Simulation summary

Ti6PtSn (space group Pm-3) / r²SCAN / cell volume: 134.1 Å³ / number of formula units Z: 1
SrHg (space group Fd-3m, #227) / r²SCAN / cell volume V (16 atoms): 444.0 Å³ / volume per atom: 27.75 Å³
LaOs4Sb12 (space group Im-3) / PBE / unit cell volume (34 atoms): 837.8 Å³
Sr2SeSO6 (space group Pm, #6) / PBE / cell volume V (Z = 1): 154.3 Å³
orthorhombic barium orthosilicate (space group Pnma, #62) / r2SCAN+D4 / volume of the conventional unit cell: 443.5 Å³ / number of formula units Z: 4 / volume per atom: 15.84 Å³
platinum monoboride (PtB) (space group P6_3/mmc, #194) / HSE06 / unit-cell volume: 43.54 Å³ / number of atoms in the cell: 4
CaAl2Si2-type BaMg2As2 / LDA / cell volume V (5 atoms): 129.2 Å³
KNbSe2 (space group P6_3/mmc, #194) / PBEsol / volume of the conventional unit cell (Z = 2): 177.7 Å³